1. Sr2CaO3 (P-3m1): PET-OMAD-S (machine-learned potential) entropy at 298.15 K 155.52 J/(mol K)
2. Sc₂SbSe (P4/mmm): PBEsol entropy at 298.15 K 141.04 J/(mol K)